Calculated properties

WC run on Nb3MoCN2 (100) [Immm], 10.9 Å slab finished: density of electronic states g(E) within roughly 0.2 eV on either side of the Fermi level = 0.423 states/eV per atom
PBEsol+SOC run on FeCo2Al4 intermetallic [I4/mmm] finished: density of electronic states g(E) within roughly 0.2 eV on either side of the Fermi level = 0.430 states/eV per atom, maximum local spin moment = 0.188 Bohr magnetons, maximum absolute m_orb over all atomic sites = 0.006 Bohr magnetons
HSEsol+SOC run on Co2AlGe2 [P-3m1], +2% biaxial strain in the (0001) plane finished: density of electronic states g(E) within roughly 0.2 eV on either side of the Fermi level = 0.258 states/eV per atom, energy relative to the unstrained structure = 8.034 meV/atom, average of the two in-plane principal stresses (tension taken as positive) = 4.787 GPa
SCAN+rVV10 run on BaLa3Pd [Pm-3m] finished: density of electronic states g(E) within roughly 0.2 eV on either side of the Fermi level = 2.213 states/eV per atom